Task: estimate the DFT (r2SCAN) result for lanthanum in silver.
Answer: slope of the stacking-fault energy -1.816 mJ/m² per at.%, stacking-fault energy of the pure metal 18.212 mJ/m² and volume added per dissolved atom 19.219 Å³